compound & space group & case & method & electronic heat capacity coefficient γ [mJ/(mol K²)] & measured \\
\hline
RhNi6Ag & P4/mmm & using the RhNi6Cu cell parameters & PBEsol+DMFT & 64.816 & - \\
Pt3Ni (100) surface & I4/mmm & 7.7 Å thick film & PBEsol+DMFT & 22.028 & - \\
RhNi4 & I4/mmm & - & PBEsol+DMFT & 59.45 & - \\
Ti2WAl2 & C2/m & biaxial ε_∥ = -2.4%, (001) plane & PBEsol+DMFT & 8.355 & - \\
V4SnN2Se & P-6m2 & - & PBEsol+DMFT & 40.800 & - \\
Mg2AuRh & Fm-3m & - & PBEsol+DMFT & 5.540 & - \\
BaRu2Sb2 & Fmmm & - & PBEsol+DMFT & 4.550 & - \\
Au3Ni4Si & P4/mmm & P = 9 GPa & PBEsol+DMFT & 17.304 & - \\
Ni4Au2Ag3 & C2/m & - & PBEsol+DMFT & 50.841 & - \\
TiMoS2Se2 & P-6m2 & - & PBEsol+DMFT & 3.930 & - \\
CoPd2PtNi8B4 & Cm & - & PBEsol+DMFT & 43.20 & - \\
CrMnAsP & P21 & m/n superlattice, m = 2, n = 2 & PBEsol+DMFT & 33.988 & - \\
PtV2S6 & C2/m & - & PBEsol+DMFT & 5.058 & - \\
Co3IrNi & Cm & - & PBEsol+DMFT & 45.555 & - \\
Mn3Ge & P63/mmc & +0.8% axial strain in the [1-100] direction & PBEsol+DMFT & 79.04 & unstrained Mn3Ge (phase not stated): Sommerfeld coefficient = 22.48 mJ/(mol K²) (single crystal, fit over 2-15 K, low-temperature specific heat) \\
VWN & P31m & - & PBEsol+DMFT & 6.864 & - \\